Task: estimate the r2SCAN meta-GGA result for FeNi [Pmmn].
Answer: resistivity times mean free path along worst axis 12.7 ×10⁻¹⁶ Ω m² and spin polarisation of current 63 %

Q: What does r2SCAN meta-GGA give for Sr2RhAg3Sn4 [P-4m2]?
A: The resistivity times mean free path along worst axis is 68.6 ×10⁻¹⁶ Ω m².

Task: estimate the r2SCAN meta-GGA result for YGaSn2 [I4/mmm].
Answer: resistivity times mean free path along worst axis 18.9 ×10⁻¹⁶ Ω m²

Task: estimate the r2SCAN meta-GGA result for Ca2AgZn3 [Cm].
Answer: resistivity times mean free path along worst axis 18.1 ×10⁻¹⁶ Ω m²

Q: What does r2SCAN meta-GGA give for Zr3Pd2Zn7 [R-3m]?
A: The resistivity times mean free path along worst axis is 17.1 ×10⁻¹⁶ Ω m² and the spin polarisation of current is -7 %.

Q: What does r2SCAN meta-GGA give for Na3Cd2PtO6 [C2/m]?
A: The resistivity times mean free path along worst axis is 77.9 ×10⁻¹⁶ Ω m² and the spin polarisation of current is -100 %.

Q: What does r2SCAN meta-GGA give for Sr3Ir4Ga2 [C2/m]?
A: The resistivity times mean free path along worst axis is 108 ×10⁻¹⁶ Ω m².

Q: What does r2SCAN meta-GGA give for MnAu3Al2 [Cmmm]?
A: The resistivity times mean free path along worst axis is 23.7 ×10⁻¹⁶ Ω m².

Q: What does r2SCAN meta-GGA give for Y5Ag4Al [P4/mmm]?
A: The resistivity times mean free path along worst axis is 33.5 ×10⁻¹⁶ Ω m².

Task: estimate the r2SCAN+rVV10 result for Ac2HgO2 [I4/mmm].
Answer: resistivity times mean free path along worst axis 51.2 ×10⁻¹⁶ Ω m²

Task: estimate the r2SCAN meta-GGA result for La5Mg2Al [I4/mmm].
Answer: resistivity times mean free path along worst axis 23.6 ×10⁻¹⁶ Ω m²

Task: estimate the r2SCAN meta-GGA result for CeCoAl [C2/m].
Answer: resistivity times mean free path along worst axis 36.4 ×10⁻¹⁶ Ω m²

Task: estimate the r2SCAN meta-GGA result for Ca2Ni3RhGa4 [P-4m2].
Answer: resistivity times mean free path along worst axis 21.2 ×10⁻¹⁶ Ω m²

Q: What does r2SCAN meta-GGA give for CaAg6Sn2 [P4/mmm]?
A: The resistivity times mean free path along worst axis is 18.1 ×10⁻¹⁶ Ω m².

Task: estimate the r2SCAN meta-GGA result for ScPd8Ga2 [C2/m].
Answer: resistivity times mean free path along worst axis 20.4 ×10⁻¹⁶ Ω m²

Task: estimate the r2SCAN meta-GGA result for YAgIn3 [I4mm].
Answer: resistivity times mean free path along worst axis 61.2 ×10⁻¹⁶ Ω m²

Task: estimate the r2SCAN meta-GGA result for Sc2Pd4In3 [P-3m1].
Answer: resistivity times mean free path along worst axis 23.6 ×10⁻¹⁶ Ω m²

Task: estimate the r2SCAN meta-GGA result for Ru2TaSi [I4/mmm].
Answer: resistivity times mean free path along worst axis 48.6 ×10⁻¹⁶ Ω m²

Task: estimate the r2SCAN meta-GGA result for HfTaMo [Imma].
Answer: resistivity times mean free path along worst axis 12.3 ×10⁻¹⁶ Ω m²

Task: estimate the r2SCAN+rVV10 result for Eu3In2P4 [Pnnm].
Answer: resistivity times mean free path along worst axis 479 ×10⁻¹⁶ Ω m² and spin polarisation of current 56 %

Q: What does r2SCAN meta-GGA give for Y3NiAl3Si2 [P-62m]?
A: The resistivity times mean free path along worst axis is 32.8 ×10⁻¹⁶ Ω m².

Task: estimate the r2SCAN meta-GGA result for Sr4Pd4Al [P42/n].
Answer: resistivity times mean free path along worst axis 41.2 ×10⁻¹⁶ Ω m²

Q: What does r2SCAN meta-GGA give for YScMn2Si2 [P4mm]?
A: The resistivity times mean free path along worst axis is 46.1 ×10⁻¹⁶ Ω m².

Task: estimate the r2SCAN meta-GGA result for Sc4Zn3Ga [R-3m].
Answer: resistivity times mean free path along worst axis 14.8 ×10⁻¹⁶ Ω m²

Task: estimate the r2SCAN meta-GGA result for LaRhAgSn2 [P4/nmm].
Answer: resistivity times mean free path along worst axis 27.5 ×10⁻¹⁶ Ω m²

Task: estimate the r2SCAN+rVV10 result for In5Bi3 [Cmmm].
Answer: resistivity times mean free path along worst axis 13.0 ×10⁻¹⁶ Ω m²

Q: What does r2SCAN meta-GGA give for Mg8Pt2Ag [Imm2]?
A: The resistivity times mean free path along worst axis is 15.5 ×10⁻¹⁶ Ω m².

Q: What does r2SCAN meta-GGA give for Sc4RhIr2Ga [R-3m]?
A: The resistivity times mean free path along worst axis is 17.5 ×10⁻¹⁶ Ω m².

Task: estimate the r2SCAN meta-GGA result for RuIrS4 [P21/c].
Answer: resistivity times mean free path along worst axis 34.8 ×10⁻¹⁶ Ω m² and spin polarisation of current 9 %

Task: estimate the r2SCAN meta-GGA result for Ti2NiZn2 [P4/nmm].
Answer: resistivity times mean free path along worst axis 82.3 ×10⁻¹⁶ Ω m²

Task: estimate the r2SCAN meta-GGA result for CaNiPdGa2 [I-4m2].
Answer: resistivity times mean free path along worst axis 13.9 ×10⁻¹⁶ Ω m²

Task: estimate the r2SCAN meta-GGA result for La3InAl [Cmcm].
Answer: resistivity times mean free path along worst axis 77.4 ×10⁻¹⁶ Ω m²